formula	symmetry	system	method	remark	result
LaCuS2	P2_1/c	F_S center, site 4e at 0.09 0.73 0.5, in the growth that favours it most	r²SCAN with HSE06 band edges	further charges may be stable	defect formation energy ΔH_D,q (q = +1, E_F = E_V) 0.27 eV; defect formation energy ΔH_D,q (q = 0, E_F = E_V) 2.44 eV
Sc2InC	R-3m	-	r2SCAN meta-GGA	-	Sc-site V_zz 1.45 ×10²¹ V/m²; EFG asymmetry parameter η at the Sc site 0.00; modulus of the scandium nuclear quadrupole coupling e²Qq/h 7.73 MHz; highest Sc NQR frequency 1.66 MHz; In-site V_zz -31.4 ×10²¹ V/m²; EFG asymmetry parameter η at the In site 0.00
PbAs2O6	P-31m	As vacancy	r²SCAN with HSE06 band edges	-	(2-/3-) level relative to the valence band maximum 1.42 eV; (2-/3-) level's depth below the conduction band minimum 2.44 eV; (4-/5-) level relative to the valence band maximum 2.06 eV; (4-/5-) level's depth below the conduction band minimum 1.80 eV
BaSrBiF	P4/nmm	-	PET-MAD-S 1.6 (machine-learned potential)	-	lowest ω_opt(Γ) (< 0 if imaginary) 35.06 cm⁻¹